{"compound": "ordered Sn₀.₅Si₀.₅O₂", "space_group": "Cmmm", "method": "CHGNet 0.3.0 (machine-learned potential)", "unit cell volume (12 atoms) [Å³]": 121.8, "volume per atom [Å³]": 10.15}